Calculated properties

* ferrobustamite (FeCa$_{5}$Si$_{6}$O$_{18}$): r2SCAN+U magnetic moment 4.00 μB per formula unit
* Ba38LaMoBi16O16 (I4/mmm): r2SCAN+rVV10 magnetic moment 0.00 μB per formula unit
* Be$_{4}$Ni$_{4}$P (R3m): r2SCAN magnetic moment 0.00 μB per formula unit
* Fe$_{4}$TiSc (F$\bar{4}$3m): r2SCAN (remark: doubtful) magnetic moment 6.82 μB per formula unit
* VOI (P2/c): rVV10 magnetic moment 0.00 μB per formula unit
* PdNa$_{2}$C$_{2}$ (P$\bar{3}$m1): r2SCAN magnetic moment 0.00 μB per formula unit
* BAs$_{3}$O$_{6}$ (P2$_{1}$): HSE06 magnetic moment 0.00 μB per formula unit
* Pd$_{2}$Ta (Immm): PBEsol magnetic moment 0.00 μB per formula unit
* orthorhombic dicobalt silicide: PBE magnetic moment 0.57 μB per formula unit
* Co(OH)$_{2}$ (cobalt hydroxide) (P2$_{1}$2$_{1}$2$_{1}$): r2SCAN+rVV10 magnetic moment 0.00 μB per formula unit
* LuOCl (Pmmn): HSE06+D3 magnetic moment 0.00 μB per formula unit
* CoAgCu3 (R3m): LDA (remark: another spin order may be lower) magnetic moment 1.51 μB per formula unit
* NiPtBa$_{2}$Sb$_{2}$ (P$\bar{6}$m2): HSE06 magnetic moment 0.33 μB per formula unit
* Fe2WO6 (Aea2): r2SCAN+U magnetic moment 0.00 μB per formula unit
* NaBrF2 (C2/m): r2SCAN magnetic moment 0.00 μB per formula unit
* AgNi$_{2}$Mg$_{3}$ (P4/mmm): r2SCAN magnetic moment 0.00 μB per formula unit
* Lu$_{2}$BaF$_{8}$ (C2/m): PBE0 magnetic moment 0.00 μB per formula unit
* LiPb2 (P-3m1): r2SCAN magnetic moment 0.00 μB per formula unit
* NiPd$_{3}$PtFe$_{5}$ (P4mm): r2SCAN (remark: another spin order may be lower) magnetic moment 17.71 μB per formula unit
* In$_{2}$IrMg$_{3}$La$_{3}$ (P$\bar{6}$2m): r2SCAN magnetic moment 0.57 μB per formula unit
* TiCrGe (P-62m): r2SCAN+rVV10 magnetic moment 1.72 μB per formula unit
* EuSc2Se4 (Pnma): PBE+U (remark: other calculations of this phase find no net moment) magnetic moment 7.0 μB per formula unit
* ZnMgS$_{2}$ (I$\bar{4}$2d): r2SCAN magnetic moment 0.00 μB per formula unit
* Mn4Ni5Sb4 (P-43m): r2SCAN magnetic moment 16.90 μB per formula unit
* Mo$_{2}$LiTe$_{4}$F (P6$_{3}$/mmc): r2SCAN+rVV10 magnetic moment 0.00 μB per formula unit
* AlSF (P$\bar{6}$m2): PBE magnetic moment 0.00 μB per formula unit
* Pt$_{4}$SrBa (F$\bar{4}$3m): PBE magnetic moment 0.00 μB per formula unit
* TiCrZnSe$_{3}$S (Pmm2): r2SCAN+rVV10 magnetic moment 0.00 μB per formula unit
* NiMnSe$_{3}$S (Cm): GAM (remark: another spin order may be lower) magnetic moment 2.83 μB per formula unit
* GeSb$_{2}$Se$_{6}$ (C2/m): r2SCAN+rVV10 magnetic moment 0.00 μB per formula unit
* BeNb$_{2}$Si (P2$_{1}$/m): r2SCAN magnetic moment 0.00 μB per formula unit
* HfBBr (P-3m1): r2SCAN+rVV10 magnetic moment 0.00 μB per formula unit